First-principles data

Au₂IrSc₅ (Pbam) by r²SCAN → C11 87.9 GPa, C12 77.0 GPa, C13 79.4 GPa, C22 158 GPa, C23 80.8 GPa, C33 171 GPa
Mg3In2S6 (C2) by r²SCAN → acceptor ionisation energy in the hydrogen-like model 48.0 meV, hydrogenic acceptor radius 7.4 Å, hydrogenic donor binding energy 39.2 meV, effective Bohr radius of a hydrogenic donor 9.1 Å, static relative permittivity εr screening a point charge 19.9
Co₇Ir (Fm3̄m), on the lattice of IrRh7 by r²SCAN (remark: without LO-TO splitting) → highest phonon wavenumber at q = 0 (without LO–TO splitting) 178 cm^-1
CaO₆Os₂ (P3̄1m) by r²SCAN → effective mass of conduction electrons within the a–b plane 4.0 m₀, effective electron mass in the c direction 3.2 m₀
hexagonal InNi₃, +4.5% biaxial strain in the (11-20) plane by r²SCAN → density of electronic states g(E) within roughly 0.2 eV on either side of the Fermi level 0.924 states/eV per atom, spin polarisation of the electronic states near the Fermi level -54.82 %, highest spin moment of any atom 0.444 Bohr magnetons, strain energy per atom 41.46 meV/atom, average in-plane normal stress (+ tensile, − compressive) 10.67 GPa
In5Ga4Bi2 (C2/m) by r²SCAN → bare Drude plasma energy 4.83 eV, smallest eigenvalue of the unscreened plasma frequency tensor 4.09 eV, energy of the lowest plasmon mode 12.02 eV, LSPR quality factor −ε′/ε″ (λ = 633 nm) 0.66, solar absorptivity of the opaque material 24 %, VLT (10 nm film) 13 %
Ag₂AuCl₆Zn (P1) by r²SCAN+rVV10 → E_hull 80 meV/atom, cohesive energy per atom 2.73 eV/atom, density ρ 4.75 g cm⁻³, formation energy with SOC -0.753 eV/atom
dicesium disulfide (Immm) by r²SCAN+rVV10 → electron band mass 0.69 m₀
Ca₂Cu₂S₅Zr (C2/m) by r²SCAN → average second-order on-site IFC of Ca atoms 61 N/m, average second-order on-site IFC of Cu atoms 74 N/m, average second-order on-site IFC of Zr atoms 138 N/m, average second-order on-site IFC of S atoms 119 N/m
NaP₂S₆Yb (P1̄) by r²SCAN → maximum ρλ over the transport axes 265 ×10⁻¹⁶ Ω m², transport spin polarization -85 %
C₁₅H₁₁N₃O₄S (P2₁) by r²SCAN+rVV10 → E_form -0.11 eV/atom
CrHfO₆Ti (P4₂nm) by r²SCAN+U → TC 26 K, T_MFA 34 K, Curie–Weiss θ 34 K, spin-wave bandwidth 17 meV, stiffness constant D in the magnon dispersion E = Dq² 36 meV Å², exchange stiffness parameter 0.30 pJ/m
Ba₄LaO₁₅Ti₅ (C2/m) by r²SCAN+U → ⟨q_Bader⟩(Ba) 1.56 e, ⟨q_Bader⟩(La) 2.18 e, ⟨q_Bader⟩(Ti) 2.31 e, ⟨q_Bader⟩(O) -1.33 e
PRhY (I4₁md) by r²SCAN → ε1 at 633 nm -0.54, Im(ε) at 633 nm 16
TaMo4Se10 (P1) by r²SCAN+rVV10 → tantalum 5d density of states at the Fermi energy per eV per tantalum atom 0.65, molybdenum 4d density of states at the Fermi energy per eV per molybdenum atom 0.67, selenium 4p density of states at the Fermi energy per eV per selenium atom 0.12
Ag₂Ge₄HfZr (P4mm) by r²SCAN → imaginary part of the interband dielectric function at 3 eV 15, imaginary part of the interband dielectric function at 5 eV 11